formula  symmetry  system  experiment  method  remark  result
RhCo2Cu2Al  Imm2  -  -  vdW-DF  -  D(E) averaged from about 0.2 eV below to about 0.2 eV above E_F 0.945 states/eV per atom; spin polarization near E_F -44.32 %; largest local spin magnetic moment μ_spin 1.455 μ_B
Ir7Os  Fm-3m, No. 225  -  -  r2SCAN+rVV10  -  D(E) averaged from about 0.2 eV below to about 0.2 eV above E_F 0.813 states/eV per atom
Al2Y  P6/mmm, No. 191  -  -  vdW-DF3-opt2  -  D(E) averaged from about 0.2 eV below to about 0.2 eV above E_F 0.417 states/eV per atom; average v_F 5.760 10⁵ m/s
I  I4/mmm, No. 139  -  -  GAM  -  D(E) averaged from about 0.2 eV below to about 0.2 eV above E_F 0.519 states/eV per atom; average v_F 11.93 10⁵ m/s
InZnLa2  P4/mmm, No. 123  (110) surface, 5.3 Å film  -  HSE06 hybrid DFT  doubtful: the cells may differ in a second way, such as a distortion that only some of them made, so their differences needn't come from the stated change  D(E) averaged from about 0.2 eV below to about 0.2 eV above E_F 0.998 states/eV per atom
Mg2NiSi  P63/mmc  -  -  WC  -  D(E) averaged from about 0.2 eV below to about 0.2 eV above E_F 0.346 states/eV per atom
WV2HfN4  Pmm2, No. 25  on the lattice of HfNb2WN4  -  DFT (PBEsol)  -  D(E) averaged from about 0.2 eV below to about 0.2 eV above E_F 0.441 states/eV per atom
CdPbPSb  I212121  on the lattice of CdPbAsSb  -  OFR2  -  D(E) averaged from about 0.2 eV below to about 0.2 eV above E_F 0.115 states/eV per atom
Pt3Mo  R-3m, No. 166  -  -  r2SCAN+rVV10  -  D(E) averaged from about 0.2 eV below to about 0.2 eV above E_F 0.803 states/eV per atom; average v_F 5.348 10⁵ m/s
AgTi4  I4/mmm  -  -  DFT-LDA  -  D(E) averaged from about 0.2 eV below to about 0.2 eV above E_F 1.204 states/eV per atom
Mo3Al5  Cmmm  -  -  HSE06 hybrid DFT  -  D(E) averaged from about 0.2 eV below to about 0.2 eV above E_F 0.475 states/eV per atom
WNbCr2N4  P3m1, No. 156  -  -  M06-SX  -  D(E) averaged from about 0.2 eV below to about 0.2 eV above E_F 0.180 states/eV per atom
TaGeBi  P4/nmm, No. 129  on the lattice of TaGeSb  -  r2SCAN meta-GGA  -  D(E) averaged from about 0.2 eV below to about 0.2 eV above E_F 0.286 states/eV per atom
LaAu4Al3  P4/mmm  on the lattice of LaAu4Ga3  -  DFT (PBEsol)  doubtful  D(E) averaged from about 0.2 eV below to about 0.2 eV above E_F 0.524 states/eV per atom
Al5Rh2Ti  Cm, No. 8  -1.6% uniaxial strain along [001]  -  DFT-LDA  -  D(E) averaged from about 0.2 eV below to about 0.2 eV above E_F 0.525 states/eV per atom
Hf4BC3  Pm-3m, No. 221  -  -  MS2  -  D(E) averaged from about 0.2 eV below to about 0.2 eV above E_F 0.259 states/eV per atom
α-MoB  -  (100) surface, 6.2 Å film  -  r2SCAN+SOC  -  D(E) averaged from about 0.2 eV below to about 0.2 eV above E_F 0.612 states/eV per atom
ZrMoN  P4/nmm  -  -  DFT (PBEsol)  -  D(E) averaged from about 0.2 eV below to about 0.2 eV above E_F 0.424 states/eV per atom
Au  Fm-3m, No. 225  +1.5% uniaxial strain along [001]  unstrained Au (Fm-3m): plasma energy = 9 eV (Drude, interband term separate), plasma energy = 9.02 eV (Drude fit to measurements, epsilon infinity taken as 1), plasma energy = 9.1 eV (Drude model parameter)  OFR2  -  D(E) averaged from about 0.2 eV below to about 0.2 eV above E_F 0.282 states/eV per atom; average v_F 13.59 10⁵ m/s; directionally averaged bare plasma frequency 8.976 eV; basal-plane Drude plasma energy ħω_p 8.975 eV; bare c-axis plasma frequency ω_p,c 8.979 eV; direction-averaged resistivity scaling figure of merit (ρ_0λ) 8.404 10⁻¹⁶ Ω m²
Cd4SnS5  I4/mmm  (001) surface, 13.6 Å film  -  HSE06 hybrid DFT  -  D(E) averaged from about 0.2 eV below to about 0.2 eV above E_F 0.085 states/eV per atom
Al2In  P-3m1, No. 164  -1% biaxial strain in the (0001) plane  -  r2SCAN meta-GGA  -  D(E) averaged from about 0.2 eV below to about 0.2 eV above E_F 0.401 states/eV per atom; average v_F 13.42 10⁵ m/s; energy relative to the unstrained structure 1.401 meV/atom; mean in-plane normal stress in the tension-positive convention -1.493 GPa
PtNi  Pm-3m, No. 221  -  -  DFT (PBEsol)  -  D(E) averaged from about 0.2 eV below to about 0.2 eV above E_F 1.700 states/eV per atom
TlPt2Np2  P4/mbm, No. 127  -  -  PBEsol+SOC  not the ground state  D(E) averaged from about 0.2 eV below to about 0.2 eV above E_F 2.438 states/eV per atom; largest local spin magnetic moment μ_spin 3.069 μ_B; magnitude of the largest atomic orbital magnetic moment 3.295 μ_B
FePd4Mg5  P4/mmm, No. 123  -  -  r2SCAN+SOC  doubtful  D(E) averaged from about 0.2 eV below to about 0.2 eV above E_F 0.374 states/eV per atom
Ag3Co3W2  Amm2, No. 38  at 5 GPa  -  r2SCAN meta-GGA  -  D(E) averaged from about 0.2 eV below to about 0.2 eV above E_F 0.948 states/eV per atom
In2AuIrMg4  P-6m2, No. 187  -  -  vdW-DF-cx  -  D(E) averaged from about 0.2 eV below to about 0.2 eV above E_F 0.368 states/eV per atom
Ga3PdCa3Ge2  P-62m, No. 189  +3% biaxial strain in the (0001) plane, other dimensions held  -  DFT (PBEsol)  -  D(E) averaged from about 0.2 eV below to about 0.2 eV above E_F 0.316 states/eV per atom; energy relative to the unstrained structure 14.38 meV/atom; mean in-plane normal stress in the tension-positive convention 3.924 GPa
Sn3GaIn2Ag2  C222, No. 21  +1% biaxial strain in the (100) plane  -  DFT (PBEsol)  doubtful  D(E) averaged from about 0.2 eV below to about 0.2 eV above E_F 0.352 states/eV per atom
CrBaF6  R-3m, No. 166  +1% biaxial strain in the (0001) plane, other dimensions held  -  DFT-LDA  -  D(E) averaged from about 0.2 eV below to about 0.2 eV above E_F 0.930 states/eV per atom; spin polarization near E_F 100 %; largest local spin magnetic moment μ_spin 1.858 μ_B
MoO2  -  slab cut parallel to the (110) plane, about 10 Å thick  -  r2SCAN meta-GGA  -  D(E) averaged from about 0.2 eV below to about 0.2 eV above E_F 0.379 states/eV per atom
Al4Cu3Rh  P4/mmm, No. 123  -  -  optB86b-vdW  -  D(E) averaged from about 0.2 eV below to about 0.2 eV above E_F 0.349 states/eV per atom
ordered Ge1.5Si1.5C  Pmm2, No. 25  -3.6% uniaxial strain along [001], other dimensions held  -  WC  -  D(E) averaged from about 0.2 eV below to about 0.2 eV above E_F 0.038 states/eV per atom